Simulation summary

LaYbSe2S [Cmc21]
functional: SOGGA
unit cell volume: 492.0 Å³
number of atoms in the cell: 20
volume per atom: 24.60 Å³

monoclinic BaMgB2O5 [C2, #5]
functional: HSE12s
unit cell volume: 236.2 Å³
number of atoms in the cell: 18

trigonal NiCo2Si6 [P-3m1, #164]
functional: DFT (PBE)
unit cell volume (Z = 1): 116.4 Å³
volume per atom: 12.93 Å³

tetragonal TaFe2B2 [I4/mmm, #139]
functional: r2SCAN meta-GGA
unit cell volume: 99.80 Å³
number of formula units Z: 2

rhombohedral ZrTiTe3 [R-3, #148]
functional: r2SCAN meta-GGA
unit cell volume (hexagonal axes): 848.4 Å³
number of formula units Z: 6

monoclinic BeCdHgSe3 [Cm, #8]
functional: DFT (PBEsol)
unit cell volume: 287.3 Å³
number of formula units Z: 2

tetragonal NaInPb [P4/nmm, #129]
functional: r2SCAN meta-GGA
unit cell volume (6 atoms): 180.7 Å³

orthorhombic ZrFe5B2 [Immm, #71]
functional: DFT (PBEsol)
unit cell volume (16 atoms): 172.1 Å³